Computed values

compound, space group, theory, result
ZrTa2Tc3, P4/mmm, DFT-r2SCAN, cell volume 98.70 Å³; number of atoms in the cell 6
SrCu2Sb2, P4/nmm, DFT-r2SCAN, unit cell volume (10 atoms) 224.6 Å³; volume per atom 22.46 Å³
NbMoS3Se, P3m1, PBE+D3(BJ), cell volume (Z = 1) 111.2 Å³; volume per atom 18.54 Å³
Cs2Rb3InBr6, C2/m, r2SCAN+rVV10, unit cell volume 997.7 Å³; number of atoms in the cell 24; volume per atom 41.57 Å³
ZrNb2B6, R-3m, DFT-PBE, "unit cell volume (hexagonal axes, Z = 3) 258.5 Å³"
LiSbO2, C2/c, DFT-r2SCAN, cell volume (Z = 4) 254.2 Å³
ordered Hg0.4Zn0.6S0.6Te0.4, Cm, DFT-r2SCAN, unit cell volume (20 atoms) 503.8 Å³
BaZrAsPO8, Cm, DFT-HSE06, conventional cell volume 376.8 Å³; number of formula units Z 2